First-principles data

BaRuO3 [Pmn21] / r²SCANh / unit-cell volume: 294.0 Å³ / number of formula units Z: 4 / volume per atom: 14.70 Å³
PdIr2Si2 [P-3m1] / r²SCAN+rVV10 / unit-cell volume: 72.01 Å³ / number of formula units Z: 1
Sr3GaGeN2 [P21/m] / r²SCAN+rVV10 / unit-cell volume: 316.3 Å³ / number of formula units Z: 2
SbB3N4 [Pmm2] / PBE+D3(BJ) / unit-cell volume (8 atoms): 104.9 Å³
WMoGe2Si2 [Cmmm] / PBE / unit-cell volume (12 atoms): 174.2 Å³
CdAl2HfO6 [P-3m1] / PBEsol / unit-cell volume: 112.4 Å³ / number of formula units Z: 1
Mg2SnO3 [P-3m1] / PBEsol / unit-cell volume: 68.10 Å³ / number of atoms in the cell: 6
KCo2Se2 [I4/mmm] / r²SCAN / unit-cell volume: 208.9 Å³ / number of formula units Z: 2
Ti2Mo2CN [Imm2] / optB88-vdW / unit-cell volume: 151.3 Å³ / number of formula units Z: 2
VSe4 [C2/c] / r²SCAN+rVV10 / unit-cell volume (20 atoms): 513.0 Å³
L12 Fe3Al / r²SCAN / unit-cell volume (Z = 1): 48.35 Å³
HfW2GeO8 [Immm] / SevenNet-l3i5 (machine-learned potential) (remark: doubtful: it relaxed to a cell whose proportions differ from the given one's by over 8%) / unit-cell volume (Z = 2): 282.5 Å³